DFT results

| Crystal | Space group | Theory | Hole-band spin splitting [meV] | Spin splitting ΔCB [meV] |
|---|---|---|---|---|
| Tl2CuPSe4 | I-4 | r²SCAN + SOC | 0.00 | 88 |